Formula	Space group	Case	Functional	Remark	Magnetic moment [μB per atom]
Co₃LuB₂	P6/mmm	-	revPBE	-	0.00
RhMgCa₂O₆	R-3	-3.6% biaxial strain in the (0001) plane	OFR2	not the ground state	0.00